Task: estimate the mBEEF result for MgCdZn₂O₄ (space group #111).
Answer: cell volume (8 atoms) 104.4 Å³

Task: estimate the DFT-PBEsol result for Rb2InAuH6 (space group I4/mmm).
Answer: cell volume 281.7 Å³, number of atoms in the cell 20 and volume per atom 14.08 Å³

Task: estimate the DFT (LDA) result for CuAu-type NiPt (remark: doubtful).
Answer: cell volume (2 atoms) 24.88 Å³

Task: estimate the DFT-PBEsol result for EuAl₂ (space group #227).
Answer: cell volume 502.1 Å³ and number of formula units Z 8

Task: estimate the SCAN result for Li₂Pd₃B (space group #212).
Answer: cell volume 306.0 Å³, number of formula units Z 4 and volume per atom 12.75 Å³

Q: What does DFT-PBE give for CrB-type YCo?
A: The cell volume is 163.8 Å³, the number of formula units Z is 4 and the volume per atom is 20.48 Å³.

Task: estimate the SevenNet-0 (machine-learned potential) result for Mg₂MnB₆ (space group #12).
Answer: cell volume (Z = 2) 150.5 Å³ and volume per atom 8.362 Å³

Task: estimate the DFT (r2SCAN) result for Cu3In (space group Pm-3m).
Answer: cell volume 55.32 Å³ and number of formula units Z 1

Q: What does DFT (r2SCAN) give for TiW₃ (space group #71)?
A: The cell volume (Z = 2) is 126.7 Å³ and the volume per atom is 15.84 Å³.

Q: What does DFT-PBEsol give for Pt3S2SeOTe2 (space group Cm)?
A: The cell volume (18 atoms) is 348.8 Å³ and the volume per atom is 19.38 Å³.

Task: estimate the SevenNet-0 (machine-learned potential) result for TiMoN (space group #109).
Answer: cell volume 149.7 Å³, number of atoms in the cell 12 and volume per atom 12.47 Å³

Q: What does DFT-PBEsol give for MoPd₉Au₂ (space group #139)?
A: The cell volume is 716.7 Å³ and the number of atoms in the cell is 48.